DFT results

DFT-r2SCAN gives TaVRu (P4/nmm) a mean Bader effective charge Q_B of Ta of 0.65 e, a mean Bader effective charge Q_B of V of 0.61 e and a mean Bader effective charge Q_B of Ru of -1.26 e.
r²SCAN+rVV10 with HSE06 band edges gives MoTeSe on PtSeTe (remark: this method failed a lab check: barrier for holes) a hole barrier from PtSeTe into MoTeSe of 0.849 eV.
r²SCAN + spin-orbit coupling gives MgSnMoO6 (P4_2nm) a band gap E_g including spin-orbit coupling (r2SCAN) of 1.51 eV.
r²SCAN+rVV10 shifted to the HSE06 gap predicts that KHC5O4S2 (P2_1/c) has a calculated offset of the absorption onset above the band gap of 0.00 eV, an energy at which direct absorption first reaches 10 per micrometre of 3.77 eV, a linear absorption coefficient (direct transitions, 589 nm) of 3.0 per μm and an ideal solar cell efficiency for a 0.5 μm thick absorber with direct absorption only of 23.5 %.
DFT-r2SCAN gives SrRhAlSi2 (I-4m2) a bulk modulus of 101 GPa.
HSE06 + spin-orbit coupling gives holes in Cs2Hg3Ge2S8 (P-1) a maximum PF/τ at 300 K of 13 ×10¹⁰ W/(m K² s), a maximum PF/τ at 600 K of 20 ×10¹⁰ W/(m K² s) and a maximum PF/τ at 900 K of 21 ×10¹⁰ W/(m K² s).
v2-sregTM gives BeZr (Cmcm) a density of states N(E) averaged over approximately E_F ± 0.2 eV of 1.331 states/eV per atom and a Fermi-surface average of v_F of 2.632 10⁵ m/s.
r²SCAN+rVV10 gives K3CeAc2S6 (C2/m) an average volume per atom of 29.8 Å3/atom.
DFT-r2SCAN gives a (1 0 0)-oriented surface of Ca3C3Cl2 (Cmcm) (Ca3C3Cl2 termination above Ca3C3Cl2) an E_SS − E_V (filled surface states) of 0.71 eV and a tensile surface stress τ averaged over in-plane directions of 0.3 N/m.
PBEsol + spin-orbit coupling predicts that shandite-type Pd3Tl2S2 has a plasma frequency along the a axis of 2.6 eV and a c-axis plasma frequency of 2.6 eV.
DFT-r2SCAN gives SnSiP3 (Pnma) a bare plasma frequency ω_pl of 3.08 eV, an rms band velocity at the Fermi level of 5.43 ×10⁵ m/s, a ρ·λ of 31.6 ×10⁻¹⁶ Ω m², a minimum plasma frequency of 2.64 eV, a highest plasma frequency ω_p in any direction of 3.45 eV and a product of resistivity and electron mean free path along the most favourable axis of 24.6 ×10⁻¹⁶ Ω m².
DFT-r2SCAN predicts that Rb7Au4Br (Cm) has a bandgap calculated with spin–orbit coupling (SOC) of 0.00 eV.
DFT-r2SCAN predicts that Mg3Hf3Ir3InGa2 (Imm2) has an average volume per atom of 16.7 Å3/atom.
r²SCAN+rVV10 gives NbP2Se6 (P1) a calculated monolayer band gap of 0.67 eV and a calculated lowest spin-allowed direct gap of the isolated layer of 0.71 eV.
DFT-r2SCAN gives Y3GaS2 (Immm) a C11 of 141 GPa, a C12 of 22.7 GPa, a C13 of 75.5 GPa, a C22 of 192 GPa, a C23 of 24.9 GPa and a C33 of 148 GPa.
DFT-r2SCAN gives a neutral vacancy on the Cs sublattice (V_Cs) (site 2 of 2) in Cs3KCl4 (Cmmm) (32-atom cell, from the pure elements) a formation energy E_f of 5.77 eV.